## orthorhombic Li3SiO3F (space group Cmc21, #36)
r2SCAN meta-GGA results
volume: 10 Å³ per atom

## ThHfON2 (space group Pnma)
r2SCAN meta-GGA results
formation energy: -2.5 eV per atom

## Sr2NbMoO6 (space group I4/m)
HSE06+D3 results
formation energy: -2.8 eV per atom

## Be (space group P63/mmc), at 4.5 GPa
PET-OMAD-S (machine-learned potential) results
remark: without LO-TO splitting
highest zone-center phonon frequency: 738 cm⁻¹

## orthorhombic lutetium tungsten boride (LuWB4) (space group Cmmm, #65)
r2SCAN meta-GGA results
bulk modulus: 235 GPa

## trigonal GaBP2 (space group P3m1, #156), +1.2% biaxial strain parallel to (0001)
SCAN results
computed smallest direct gap: 1.215 eV

## rock-salt LaP (space group Fm-3m, #225), +0.75% axial strain in the [001] direction
r2SCAN meta-GGA results
density: 5.015 g/cm³
mean distance to the nearest neighbour: 3.032 Å
shortest distance from P to its first shell of neighbours: 3.032 Å
longest distance from P to its first shell of neighbours: 3.059 Å
mean transverse strain: -0.112 %
lab value: unstrained LaP (cubic, Fm-3m): density = 5.18 g/cm³ (theoretical density)

## stannite Ag2ZnGeS4
r2SCAN meta-GGA results
net magnetic moment: 0.0 μB per atom